First-principles data

Calculations on C2H12Al2N2 (space group P2_1/c) with PET-MAD-S 1.6+D3(BJ) (machine-learned potential) yield a conventional cell volume (Z = 2) of 354.0 Å³ and a volume per atom of 9.833 Å³.

Calculations on Sn4MgCa23O32 (space group Cmmm) with r2SCANh yield a conventional cell volume (120 atoms) of 1699 Å³.